We ran r2SCAN+U+rVV10 on Cl₄F₂Rb₂W [C2/m] and found that its conduction-band effective mass along a is 12 m_0 and its electron effective mass along b is 30 m_0. When C₁₃H₁₇BCl₂N₂ [Cc] is calculated with r2SCAN+rVV10, the electron effective mass at 6° from the c axis is 5.1 m_0, the electron effective mass along b is 5.8 m_0 and the m_e* at 6° from the (100) plane normal is 15 m_0. When BrClGdH [P-6m2] is calculated with r2SCAN+rVV10, the m_e* in the ab plane is 47 m_0. When the barium plutonium bromide BaPuBr₆ [R-3] is calculated with r2SCAN+rVV10, the m_e* in the ab plane is 24 m_0 and the electron effective mass along c is 8.9 m_0. We ran r²SCAN on CaMg3GeN4 [I41/a] and found that its m_e* in the ab plane is 0.28 m_0 and its electron effective mass along c is 0.31 m_0. We ran r²SCAN on the calcium indium neptunium nitride Ca₃In₂NpN₆ [C2/m] and found that its effective electron mass along a* is 1.9 m_0, its electron effective mass along b is 2.1 m_0 and its electron effective mass along c is 3.6 m_0. We ran r2SCAN+U on Ca4Ti4O11 [Pm] and found that its electron m* at 6° relative to [10−1] is 0.99 m_0, its electron effective mass along b is 1.9 m_0 and its electron m* at 7° relative to [101] is 2.5 m_0. We ran r²SCAN on the cesium rhodium fluoride CsRhF₄ [P-1] and found that its electron m* at 13° relative to [011] is 10 m_0, its electron m* at 26° relative to [110] is 20 m_0 and its electron m* at 12° relative to [1−11] is 41 m_0. We ran r²SCAN on AlF₄HK₂ [P4/mmm] and found that its m_e* in the ab plane is 1.5 m_0 and its electron effective mass along c is 2.9 m_0. We ran r2SCAN+U on the lithium hafnium vanadium oxide Li₄HfVO₆ [C2] and found that its conduction-band effective mass along a is 4.2 m_0 and its electron effective mass along b is 31 m_0. When the barium nickel cobalt fluoride BaNiCo₂F₈ [P-1] is calculated with r2SCAN+U, the effective electron mass along a direction 8° from [010] is 2.2 m_0, the m_e* at 9° from the (100) plane normal is 3.6 m_0 and the electron effective mass at 7° from the c axis is 7.1 m_0. We ran r2SCAN+rVV10 on the sodium strontium terbium chloride NaSrTbCl₆ [P-31c] and found that its m_e* in the ab plane is 1.7 m_0 and its electron effective mass along c is 3.0 m_0. We ran r²SCAN on the sodium nickel protactinium selenide NaNiPaSe₃ [Cmcm] and found that its conduction-band effective mass along a is 5.9 m_0. When CsH₂O₃P [P2₁/c] is calculated with r²SCAN, the electron m* at 26° relative to [101] is 1.8 m_0, the electron effective mass along b is 4.0 m_0 and the electron m* at 3° relative to [10−1] is 5.5 m_0. When the calcium ruthenium phosphide Ca₂RuP₄ [P2₁/c] is calculated with r²SCAN, the electron effective mass along a direction 11° from [100] is 0.19 m_0, the m_e* at 11° from the ab-plane normal is 0.50 m_0 and the electron effective mass along b is 1.3 m_0. When Hg₂O₇PV [Cm] is calculated with r²SCAN, the electron effective mass along b is 1.2 m_0, the out-of-plane (⊥ ab) electron effective mass m* is 1.5 m_0 and the conduction-band effective mass along a is 2.1 m_0.